| compound | symmetry | method | remark | result |
|---|---|---|---|---|
| trigonal CuScS2 | #156 | HSEsol | - | volume of the conventional unit cell (Z = 1) 71.16 Å³ |
| alpha-NbO2 | I41/a | PET-MAD (a learned potential that was trained on r2SCAN), at its own relaxed structure and not DFT's | - | volume of the conventional unit cell (96 atoms) 1125 Å³; volume per atom 11.72 Å³ |
| trigonal In3GaAl2N6 | #156 | PET-OMat-S (machine-learned potential) | - | volume of the conventional unit cell 323.3 Å³; number of atoms in the cell 24 |
| rhombohedral KO3Br | #160 | GGA-PBE | - | volume of the conventional unit cell (hexagonal axes, 15 atoms) 281.6 Å³; volume per atom 18.77 Å³ |
| tetragonal La2Sn2O5S2 | #139 | r2SCAN meta-GGA | - | volume of the conventional unit cell 387.9 Å³; number of atoms in the cell 22 |
| Zr2AuZn2 | P4/mbm | r2SCAN meta-GGA | - | volume of the conventional unit cell (Z = 2) 180.3 Å³ |
| triclinic LiCu5Mg3Zn4Al4Se16 | #1 | r2SCAN meta-GGA | - | volume of the conventional unit cell 741.2 Å³; number of formula units Z 1 |
| monoclinic ScGaAl2P4 | #6 | r2SCAN meta-GGA | - | volume of the conventional unit cell (16 atoms) 347.9 Å³; volume per atom 21.74 Å³ |
| half-Heusler ZrPdPb | - | SOGGA11-X | - | volume of the conventional unit cell (12 atoms) 268.9 Å³ |
| InP (indium monophosphide) | - | PBE+D3(BJ) | - | volume of the conventional unit cell (8 atoms) 203.9 Å³ |
| orthorhombic AlZr6N4 | #63 | r2SCAN meta-GGA | - | volume of the conventional unit cell (Z = 4) 633.6 Å³ |
| tetragonal CuNi4Zn5 | #123 | MACE-MPA-0 (machine-learned potential) | - | volume of the conventional unit cell 122.7 Å³; number of formula units Z 1; volume per atom 12.27 Å³ |
| hexagonal SrRhO3 | #194 | MACE-MPA-0 (machine-learned potential) | - | volume of the conventional unit cell 139.0 Å³; number of atoms in the cell 10 |
| tetragonal Zn2AuAlSe4 | #121 | r2SCAN meta-GGA | - | volume of the conventional unit cell 375.4 Å³; number of atoms in the cell 16 |
| rhombohedral BaCaBiTaO6 | #146 | MACE-MPA-0+D3(BJ) (machine-learned potential) | - | volume of the conventional unit cell (hexagonal axes) 456.3 Å³; number of atoms in the cell 30 |
| MgLuY | I4mm | BEEF-vdW | - | volume of the conventional unit cell (6 atoms) 169.2 Å³ |
| tetragonal CuCo2GaTe4 | #121 | MACE-MPA-0 (machine-learned potential) | not the ground state | volume of the conventional unit cell 420.0 Å³; number of atoms in the cell 16 |
| cubic perovskite lead metastannate | - | SevenNet-l3i5 (machine-learned potential) | - | volume of the conventional unit cell (Z = 1) 70.23 Å³ |
| monoclinic ordered Zr0.5Ti0.5Si2 | #6 | GGA-PBEsol | - | volume of the conventional unit cell 90.89 Å³; number of atoms in the cell 6 |
| Zr3In | P63/mmc | r2SCAN+D3(BJ)-ATM | - | volume of the conventional unit cell (8 atoms) 177.6 Å³; volume per atom 22.20 Å³ |
| monoclinic AgMo2(PO4)3 | #15 | r2SCAN+rVV10 | - | volume of the conventional unit cell 964.1 Å³; number of atoms in the cell 72; volume per atom 13.39 Å³ |
| RaGe4O9 | P-6c2 | HSE06 hybrid DFT | - | volume of the conventional unit cell (Z = 2) 404.3 Å³ |
| orthorhombic ZnBe5N4 | #59 | r2SCAN meta-GGA | - | volume of the conventional unit cell (20 atoms) 156.8 Å³; volume per atom 7.840 Å³ |
| awaruite (Ni3Fe) | - | PW91 | - | volume of the conventional unit cell (4 atoms) 44.45 Å³; volume per atom 11.11 Å³ |
| monoclinic SnAsO4F | #12 | HSE06 hybrid DFT | - | volume of the conventional unit cell (28 atoms) 405.0 Å³; volume per atom 14.46 Å³ |
| orthorhombic ordered Si0.5Ge0.4Sn0.1 | #44 | GGA-PBEsol | - | volume of the conventional unit cell 446.6 Å³; number of atoms in the cell 20 |
| Ni2Si | P-3m1 | r2SCAN meta-GGA | - | volume of the conventional unit cell 32.43 Å³; number of atoms in the cell 3 |
| Ti6MoWFe4 | I4/mmm | EAM (force field) | - | volume of the conventional unit cell 359.2 Å³; number of formula units Z 2 |
| In6WO12 | R-3 | MACE-MPA-0 (machine-learned potential) | - | volume of the conventional unit cell (hexagonal axes) 733.9 Å³; number of atoms in the cell 57 |
| hexagonal Ti6Sn5 | - | DFT-LDA | - | volume of the conventional unit cell (22 atoms) 400.2 Å³ |
| tetragonal ordered Sc0.5Ga0.5N | #99 | PET-OMat-S (machine-learned potential) | - | volume of the conventional unit cell 129.4 Å³; number of atoms in the cell 12 |
| orthorhombic SnSiO4 | #20 | GGA-PBEsol | - | volume of the conventional unit cell 389.9 Å³; number of formula units Z 4; volume per atom 16.25 Å³ |